compound  space group  case  method  remark  result
NaGdCu6O8  Pm-3, no. 200  -  r2SCAN+U  -  mass density 6.68 g/cc
BaSrGeO4  P212121, no. 19  T = 300 K  r²SCAN  -  a-axis lattice thermal conductivity of a single 100 nm grain 1.1 W m⁻¹ K⁻¹; grain-interior phonon thermal conductivity parallel to b at 100 nm grain size 1.1 W m⁻¹ K⁻¹; c-axis κph within one 100 nm crystallite 1.0 W m⁻¹ K⁻¹
LiScI4  P2/m, no. 10  -  HSE06+D3  -  softest optical mode frequency at q = 0 (negative if unstable) 47.32 1/cm
AgReCl4  P-1, no. 2  -  HSE06  -  maximum magnitude of the atomic-sphere moment μ(Re) 0.76 Bohr magnetons
Sc4NiAg3  P4/mmm, no. 123  -  r²SCAN  -  volume 18.8 Å³/atom
In2AlSb3  I-4m2, no. 119  T = 300 K  r2SCAN+rVV10  -  frequency at 50% cumulative lattice thermal conductivity 31 1/cm; frequency at 90% cumulative lattice thermal conductivity 75 1/cm
La2Zn3Sn3  Pmmm, no. 47  -  r²SCAN  -  density of states at the Fermi level with spin-orbit coupling 0.44 per eV per atom
NbPd9Au2  P4/mmm  -  r²SCAN  -  orbital-resolved DOS at EF for Nb 4d (eV⁻¹ per Nb atom) 0.92; orbital-resolved DOS at EF for Pd 4d (eV⁻¹ per Pd atom) 0.72; orbital-resolved DOS at EF for Au 5d (eV⁻¹ per Au atom) 0.27
Pr6Ti2O6S7  P21/m, no. 11  -  r²SCAN  4f levels left out  dE_g/dP -22.5 meV/GPa; calculated change in band gap per unit volumetric strain 2.27 eV; calculated hydrostatic deformation potential of the lowest direct gap (dE/d ln V) 2.27 eV; B 101 GPa
YCo2SiB  I4mm  -  r²SCAN  -  mean Bader basin volume V_Bader of Y 13.5 Å³; mean Bader basin volume V_Bader of Co 12.6 Å³; mean Bader basin volume V_Bader of Si 14.7 Å³; mean Bader basin volume V_Bader of B 10.9 Å³
K5Hf2F13  C2/m, no. 12  -  r2SCAN shifted to the HSE06 gap  -  static refractive index n(0) 1.43; high-frequency relative permittivity 2.04; index of refraction at 589 nm 1.44; birefringence in the long-wavelength limit 0.011; birefringence Δn at 589 nm 0.011; Abbe number Vd 98
P213 RhSi(110) on P4mm BaTiO3(110)  -  -  r2SCAN+rVV10  -  closest atomic contact across the interface 1.66 Å; interfacial dipole shift 1.48 eV
HgGeSe  P3m1, no. 156  -  r2SCAN+rVV10  -  mean Bader effective charge QB of Hg 0.00 e; mean Bader effective charge QB of Ge 0.62 e; mean Bader effective charge QB of Se -0.62 e
NpHBr6  C2/m  -  r2SCAN+rVV10 shifted to the HSE06 gap  -  n (E ∥ b, λ = 589 nm) 2.05; index of refraction at 32° to the a-axis for a wavelength of 589 nm 2.12; principal refractive index at 589 nm (axis inclined 57° to c) 3.09
Y on In2AsP(001)  -  -  r²SCAN  -  interface energy E_int -3.67 J m⁻²
melt-quenched amorphous La0.42Sc0.29Al0.16Hf0.13OxNy (N/(N+O) = 0.12)  -  -  r2SCAN with HSE06's shift  a learned potential made the glass  calculated Tauc band gap 3.959 eV; index of refraction at 633 nm 2.092